First-principles data

- Ni-Cu-Au-Zn compound NiCuAuZn in #47: r2SCAN ρ<sub>a</sub>(300 K) 4.1 μΩ·cm, 300 K resistivity in the b direction 4.8 μΩ·cm, c-axis resistivity at 300 K 9.7 μΩ·cm
- HfTa4Fe5 in P4/mmm: r2SCAN magnetic polarization J 0.33 T, Fermi-level spin polarization 67 %